At the DFT-r2SCAN level, Gd3Co4Ge13 (Pm-3n) shows a magnetic moment of 0.00 μB per formula unit.